With r²SCAN, we obtain for Ca and Sr on each other's sites in Sr5CaO6 [C2/m] (charge: 0) a formation energy of a close antisite pair of 0.01 eV.
With r²SCAN, we obtain for the interchange of one N atom and one P atom in wurtzite-derived Mg2PN3 (charge: 0) a formation energy of a close antisite pair of 9.57 eV.
Calculations on the interchange of one B atom and one Fe atom in Fe2B7 [Pbam] (charge: 0) with r²SCAN yield a formation energy of a close antisite pair of 2.89 eV.
With r²SCAN, we obtain for the interchange of one Ni atom and one Si atom in Ni3Y2Si5 [Ibam] (charge: 0) a formation energy of a close antisite pair of 1.18 eV.
Calculations on the interchange of one Al atom and one Cr atom in Al11Cr4 [P-1] (charge: 0) with r²SCAN yield a formation energy of a close antisite pair of 1.08 eV.
Calculations on the interchange of one Sn atom and one Zn atom in SnZnY [P6_3/mmc] (charge: 0) with r²SCAN yield a formation energy of a close antisite pair of 1.33 eV.